## N2O5 (C2/c, no. 15), gap: G0W0
the Bethe-Salpeter equation (on r2SCAN's bands, from G0W0's gap) results
calculated energy of the lowest optically active exciton (with Eg from G0W0): 5.68 eV

## ordered Mg3.5Hg0.5Ta2O9 (P3, no. 143), gap: G0W0
the Bethe-Salpeter equation (on r2SCAN's bands, from G0W0's gap) results
calculated energy of the lowest optically active exciton (with Eg from G0W0): 4.40 eV